Calculated properties

We ran revPBE on Mg4SnGe [P4/mmm] and found that its unit-cell volume is 148.0 Å³ and its number of formula units Z is 1.
We ran DFT-PBE on YNiO$_3$ (yttrium nickelate) [Pnma] and found that its cell volume is 215.4 Å³, its number of formula units Z is 4 and its volume per atom is 10.77 Å³.
We ran DFT-r2SCAN on LaVGe$_3$ [P6$_3$/mmc] and found that its unit cell volume (10 atoms) is 197.3 Å³.
When SnSi$_3$O$_8$ [C2] is calculated with DFT-PBE, the conventional cell volume is 351.3 Å³, the number of atoms in the cell is 24 and the volume per atom is 14.64 Å³.